{"compound": "MnCo", "space_group": "P-6m2, #187", "method": "DFT-LDA", "unit-cell volume (Z = 1) [Å³]": 19.56}
{"compound": "Cu2SnTe3", "space_group": "Imm2, #44", "method": "DFT-LDA", "unit-cell volume [Å³]": 331.5, "number of formula units Z": 2}
{"compound": "RaSrSeTe", "space_group": "R3m, #160", "method": "DFT (PBEsol)", "unit-cell volume (hexagonal axes) [Å³]": 445.5, "number of atoms in the cell": 12}
{"compound": "Mn5Co24", "space_group": "I-43m, #217", "method": "r2SCAN meta-GGA", "unit-cell volume [Å³]": 658.9, "number of atoms in the cell": 58, "volume per atom [Å³]": 11.36}
{"compound": "MgZn3Se2S2", "space_group": "Cmm2, #35", "method": "DFT (PBEsol)", "unit-cell volume [Å³]": 345.8, "number of formula units Z": 2}
{"compound": "Fe4CoNi15", "space_group": "P4/mmm, #123", "method": "SevenNet-l3i5 (machine-learned potential)", "unit-cell volume [Å³]": 220.0, "number of formula units Z": 1}
{"compound": "Ti3Os", "space_group": "Immm, #71", "method": "vdW-DF2", "unit-cell volume (8 atoms) [Å³]": 133.5}
{"compound": "NbMn2 Laves phase", "method": "HSE06 hybrid DFT", "unit-cell volume (Z = 4) [Å³]": 196.8, "volume per atom [Å³]": 16.40}
{"compound": "Ba4Mg5Y", "space_group": "P4/mmm, #123", "method": "r2SCAN meta-GGA", "unit-cell volume [Å³]": 383.6, "number of formula units Z": 1}
{"compound": "CsGdCdSe3", "space_group": "Cmcm, #63", "method": "r²SCAN0", "unit-cell volume (Z = 4) [Å³]": 779.5, "volume per atom [Å³]": 32.48}
{"compound": "NbInN2", "space_group": "P4/mmm, #123", "method": "DFT (PBE)", "unit-cell volume [Å³]": 49.15, "number of atoms in the cell": 4}
{"compound": "BaAgGa3", "space_group": "I4mm", "method": "HSE06 hybrid DFT", "unit-cell volume [Å³]": 232.9, "number of formula units Z": 2}
{"compound": "MgBeHg4Se6", "space_group": "P3m1, #156", "method": "DFT (PBEsol)", "unit-cell volume (Z = 1) [Å³]": 317.6}
{"compound": "B1 yttrium antimonide", "method": "SevenNet-l3i5 (machine-learned potential)", "unit-cell volume [Å³]": 239.9, "number of formula units Z": 4}
{"compound": "MnPt2Al", "space_group": "P4/mmm, #123", "method": "DFT (PBEsol)", "remark": "not the ground state", "unit-cell volume [Å³]": 57.05, "number of formula units Z": 1}
{"compound": "Mg2SiTe4", "space_group": "I-4, #82", "method": "r²SCAN+rVV10", "unit-cell volume [Å³]": 450.4, "number of formula units Z": 2, "volume per atom [Å³]": 32.17}
{"compound": "molybdenum (Mo)", "space_group": "Im-3m, #229", "method": "AM05", "unit-cell volume [Å³]": 30.76, "number of atoms in the cell": 2}
{"compound": "potassium selenocyanate (KSeCN)", "space_group": "P21/c, #14", "method": "r²SCAN+rVV10", "unit-cell volume [Å³]": 371.8, "number of atoms in the cell": 16}
{"compound": "Sr2BiMnSe5", "space_group": "Cmc21, #36", "method": "r²SCAN+rVV10", "unit-cell volume [Å³]": 976.3, "number of atoms in the cell": 36}
{"compound": "hexagonal close-packed aluminum", "method": "EAM (force field)", "unit-cell volume (2 atoms) [Å³]": 33.53}
{"compound": "copper aluminum disulfide (CuAlS2)", "space_group": "P41212, #92", "method": "HSE06 hybrid DFT", "unit-cell volume [Å³]": 313.3, "number of atoms in the cell": 16}
{"compound": "CaTiOsO6", "space_group": "C2, #5", "method": "r2SCAN meta-GGA", "unit-cell volume (Z = 4) [Å³]": 454.0}
{"compound": "ZrPdIn", "space_group": "P63/mmc, #194", "method": "HSE12s", "unit-cell volume (6 atoms) [Å³]": 113.4}
{"compound": "Rh2Pt", "space_group": "I4/mmm, #139", "method": "r2SCAN meta-GGA", "unit-cell volume [Å³]": 85.45, "number of formula units Z": 2, "volume per atom [Å³]": 14.24}